Simulation summary

Q: What does DFT-PBEsol give for ZnNi9Ta2 [P-3m1]?
A: The conventional cell volume is 138.7 Å³, the number of atoms in the cell is 12 and the volume per atom is 11.56 Å³.

Task: estimate the PET-OMat-S (machine-learned potential) result for CoAgCu [P3m1].
Answer: cell volume (3 atoms) 40.93 Å³

Q: What does MS0 give for CuNiSr2P2 [P-6m2]?
A: The conventional cell volume is 122.6 Å³, the number of formula units Z is 1 and the volume per atom is 20.43 Å³.

Task: estimate the DFT-r2SCAN result for GaCoV6 [P-4m2].
Answer: unit cell volume (Z = 2) 205.3 Å³